Simulation summary

[r2SCAN] NiRh₅S₈ (F4̄3m): Ni-site Vzz = 0.00 ×10²¹ V/m²
[r2SCAN] Mo₂SiAs (P6̄m2), (112̄2) slab: work function = 4.39 eV
[r2SCAN+rVV10] CsBaSbSe₄ (P2₁/m): Cs-site Vzz = -4.43 ×10²¹ V/m², quadrupole asymmetry parameter for cesium = 0.98, Cs quadrupolar coupling magnitude = 0.367 MHz, Cs NQR frequency ν_NQR (highest line) = 0.070 MHz, Ba-site Vzz = -5.48 ×10²¹ V/m², quadrupole asymmetry parameter for barium = 0.45
[r2SCAN] Cu₂MnIn (Fm3̄m), (111) slab, half a plane of In termination above Cu: shift of the outer In atoms toward the vacuum, relative to the slab midplane = -0.12 Å
[OFR2] YNiIn (P-62m), +3% biaxial strain in the (10-10) plane: near-Fermi-level density of states (DOS, window half-width ≈ 0.2 eV) = 0.803 states/eV per atom
[r2SCAN] BaSr₂CaAu (P4/mmm): visible light transmittance of a 10 nm film = 47 %, hyperbolic bandwidth = 0.00 eV, average interband contribution to Im(ε) in the 800–2500 nm range = 27
[PET-MAD-S 1.6 (machine-learned potential)] CaWF₆ (Fm3̄m): ΔEf = -3.11 eV atom⁻¹
[r2SCAN] NbCo₂Ni (R3̄m): average Bader volume per Nb atom = 12.2 Å^3, average Bader volume per Co atom = 11.7 Å^3, average Bader volume per Ni atom = 11.9 Å^3